DFT results

Q: What does r2SCAN give for Zn₃Pt₄Sc [I4/mmm]?
A: The atomic volume is 15 Å^3/atom.